First-principles data

Q: What does r2SCAN meta-GGA give for a $\mathrm{Zn_{Al}}$ center in Al$_{2}$CuZr [P4/mmm, No. 123] (1 out of 16)?
A: The substitution energy is 0.54 eV.

Q: What does r2SCAN meta-GGA give for Hf$_{5}$N$_{6}$Ta [C2/m, No. 12]?
A: The unscreened plasma frequency is 6.95 eV, the root-mean-square Fermi velocity is 8.19 ×10⁵ m/s, the product of electrical resistivity ρ and carrier mean free path λ is 8.94 ×10⁻¹⁶ Ω m², the min. plasma freq. is 6.73 eV, the largest principal value of ω$_{p}$ is 7.32 eV and the figure of merit ρλ along the optimal transport axis is 8.38 ×10⁻¹⁶ Ω m².

Task: estimate the r2SCAN meta-GGA result for BCr$_{2}$ [C2/m, No. 12].
Answer: DOS(E$_{F}$) 0.65 per eV per atom

Task: estimate the evGW0@r2SCAN result for ordered CsLaTe$_{0.5}$Se$_{1.5}$ [P3m1, No. 156].
Answer: calculated band gap E$_{g}$ 2.89 eV

In the lab, BeI2 (Ibam) shows a density of 4.325 g/cm³ (orthorhombic, 298 K).
Task: estimate the r2SCAN+rVV10 result for α-BeI$_{2}$.
Answer: shear modulus G 6.4 GPa, Young modulus 16.0 GPa, Poisson ratio (ν) 0.24, density ρ 4.28 g/cc, inverse volume compressibility 9.8 GPa and elastic anisotropy (universal index) 1.9

Task: estimate the r2SCAN meta-GGA result for AlNi$_{2}$ [Pnma, No. 62].
Answer: atomic volume 11.3 A^3/atom

Task: estimate the r2SCAN meta-GGA result for AlAu$_{6}$Mg$_{5}$ [Immm, No. 71].
Answer: ρ × λ (worst axis) 12.1 ×10⁻¹⁶ Ω m²

Task: estimate the r2SCAN meta-GGA result for BaSc2(P2O7)2 [P-1].
Answer: 1D u$_{rms}$(Ba) at 298 K 0.121 Å, 1D u$_{rms}$(Sc) at 298 K 0.075 Å, 1D u$_{rms}$(P) at 298 K 0.076 Å and 1D u$_{rms}$(O) at 298 K 0.099 Å

Q: What does AM05 give for AgAu$_{4}$Hf [C2/m, No. 12]?
A: The atomic volume is 17.4 A^3/atom.

Task: estimate the r2SCAN+U result for K2FeCl5·H2O [Pnma].
Answer: mean Fe spin magnetic moment including the spin polarization it induces 5 μB

Q: What does r2SCAN + spin-orbit coupling give for ordered In$_{1.5}$Al$_{0.5}$F$_{3}$ [Fmmm, No. 69] (remark: The undoped crystal's own electrons and holes change the coefficient by 10 μV/K or more up to 10¹⁸ per cm³ at 900 K, and the second set's often at heavier doping and lower temperature too. Those values hang on the gap, and on giving electrons and holes the same relaxation time. r2SCAN usually makes a gap too narrow. HSE06 gives these bands a gap of 1.75 eV)?
A: The intrinsic Seebeck coefficient along the a axis at 600 K is -370 μV K⁻¹, the intrinsic Seebeck coefficient along the a axis at 900 K is -333 μV K⁻¹, the undoped b-axis Seebeck coefficient at 600 K is 455 μV K⁻¹, the undoped b-axis Seebeck coefficient at 900 K is 346 μV K⁻¹, the intrinsic c-axis thermopower at 600 K is -1022 μV K⁻¹ and the intrinsic c-axis thermopower at 900 K is -574 μV K⁻¹.

Task: estimate the r2SCAN meta-GGA result for largely disordered Y3Pt on amorphous ZrO2 (remark: a learned potential made the glass).
Answer: separated-electrode WF 2.997 eV and unrelaxed work of separation 4.509 J m⁻²